Computed values

Crystal	Space group	Method	Remark	Result
BrCl2I	P-1, #2	r2SCAN+D4	-	unit cell volume 264.1 Å³; number of formula units Z 2
CdSb2	I4122, #98	r2SCAN+rVV10	-	unit cell volume 377.8 Å³; number of atoms in the cell 12
I4InLiNa2	I4/mmm, #139	WC	-	volume of the unit cell 534.5 Å³; number of atoms in the cell 16
CdTe3Zn2	P3m1, #156	DFT (LDA)	-	volume of the unit cell 174.2 Å³; number of formula units Z 1; volume per atom 29.03 Å³
HfSb2Ti3	I4mm, #107	DFT (r2SCAN)	-	unit-cell volume 234.5 Å³; number of formula units Z 2; volume per atom 19.54 Å³
DyLa2Rb3Se6	C2/m, #12	r2SCAN+rVV10	-	volume of the conventional unit cell 777.8 Å³; number of formula units Z 2
CaI4Sr	P2/m, #10	r2SCAN+D3(BJ)	-	unit cell volume 258.6 Å³; number of atoms in the cell 6; volume per atom 43.10 Å³
AuLaO6Se	C2/m, #12	r2SCAN+rVV10	-	unit cell volume 582.1 Å³; number of formula units Z 4; volume per atom 16.17 Å³
Nowotny–Juza lithium zinc phosphide	-	DFT-PBEsol	-	cell volume 182.7 Å³; number of formula units Z 4
AgBaO2	Cmmm, #65	hybrid DFT (HSE06)	-	volume of the conventional unit cell (Z = 2) 133.8 Å³
AgTi	P4/nmm, #129	DFT (LDA)	-	conventional cell volume 64.07 Å³; number of atoms in the cell 4
Ag8Se6S	Pm-3	r2SCAN+rVV10	-	unit cell volume (Z = 1) 360.2 Å³; volume per atom 24.01 Å³
In3AlN3Sb	Pm	PET-MAD-S 1.6 (machine-learned potential)	-	unit cell volume 151.2 Å³; number of formula units Z 1; volume per atom 18.90 Å³
BaSrBi10	C2/m	vdW-DF3-opt2	-	unit cell volume 807.1 Å³; number of formula units Z 2
Al4Fe3Pt	P4/mmm, #123	DFT (r2SCAN)	-	unit-cell volume (8 atoms) 102.4 Å³
Co7Fe	Cmmm, #65	DFT-PBEsol	-	volume of the conventional unit cell (16 atoms) 167.8 Å³
MnO	R-3m	rigid-ion Morse (force field)	doubtful	conventional cell volume (hexagonal axes, Z = 3) 65.65 Å³
PtSi2	Pnnm, #58	DFT-PBEsol	-	volume of the conventional unit cell 94.54 Å³; number of formula units Z 2
CuGe4O12Tb2	P-1, #2	DFT (r2SCAN)	-	cell volume (19 atoms) 252.3 Å³; volume per atom 13.28 Å³
B2Ni7Zr3	R-3m, #166	DFT (r2SCAN)	-	conventional cell volume (hexagonal axes) 437.0 Å³; number of atoms in the cell 36; volume per atom 12.14 Å³
Ge2HfTi	Amm2, #38	rev-vdW-DF2	-	unit cell volume 141.8 Å³; number of formula units Z 2
CuNa2O4V	Pc, #7	DFT (r2SCAN)	-	volume of the conventional unit cell (Z = 2) 213.3 Å³
NaCd2	P6/mmm	r2SCAN+rVV10	-	cell volume V (3 atoms) 69.39 Å³; volume per atom 23.13 Å³
IrMgRuSn	F-43m, #216	r2SCAN+SOC	-	unit cell volume 248.6 Å³; number of atoms in the cell 16; volume per atom 15.54 Å³